crystal; space group; method; wire-grid PER at 193 nm [dB]; TM transmittance of the wire-grid polarizer at 193 nm [%]
V(PO4)F; C2/c; Meep, on r²SCAN+U with the gap of HSE06; 12.7; 39
Hf₃ZnO; Cmcm, orthorhombic; Meep, on r²SCAN+rVV10; 22.1; 28
antifluorite Rb2O; Fm-3m; Meep, on r²SCAN with the gap of HSE06; 7.0; 64